First-principles data

Calculations on orthorhombic K₂Ni₃SiAs₄ in C222 with DFT (PBE) yield a cell volume of 410.4 Å³ and a number of atoms in the cell of 20.

Calculations on antiperovskite Sr3SnO in Pm-3m with MACE-MPA-0 (machine-learned potential) yield a volume of the conventional unit cell of 137.4 Å³ and a number of formula units Z of 1.

Calculations on cubic intermetallic RbCa₂Tl in Fm3̄m with r2SCAN meta-GGA yield a conventional cell volume of 550.2 Å³ and a number of atoms in the cell of 16.

With DFT-LDA, we obtain for tetragonal InBP₂ in P4̄m2 a cell volume of 138.0 Å³ and a number of formula units Z of 2.

With MACE-MPA-0 (machine-learned potential), we obtain for monoclinic germanium(IV) oxide (GeO₂) in C2/c a conventional cell volume of 521.9 Å³ and a number of atoms in the cell of 36.

Calculations on tetragonal barium titanium oxide Ba₃TiO₅ in I4/mcm with r2SCAN meta-GGA yield a unit cell volume (36 atoms) of 635.4 Å³.

With PET-OMat-S (machine-learned potential), we obtain for orthorhombic Ge₂Si₁₁C in Imm2 a unit cell volume (Z = 2) of 535.3 Å³ and a volume per atom of 19.12 Å³.

Calculations on IrCuAl6 in P-6m2 with r2SCAN meta-GGA yield a cell volume V of 121.7 Å³, a number of formula units Z of 1 and a volume per atom of 15.21 Å³.

Calculations on trigonal Pd₃TeSe₅ in P31m with PET-MAD-S 1.6 (machine-learned potential) yield a cell volume (9 atoms) of 192.7 Å³.

With PET-OMat-S (machine-learned potential), we obtain for trigonal intermetallic MnPt₂Co in P3m1 (remark: not the ground state) a volume of the unit cell (4 atoms) of 56.75 Å³ and a volume per atom of 14.19 Å³.

Calculations on triclinic Be₂(HSO₄)₂(SO₄) in P1 with DFT (PBE) yield a volume of the conventional unit cell of 242.8 Å³, a number of atoms in the cell of 19 and a volume per atom of 12.78 Å³.

Calculations on triclinic Co₂GeO₃ in P1̄ with r2SCAN+U yield a volume of the conventional unit cell (Z = 2) of 149.8 Å³.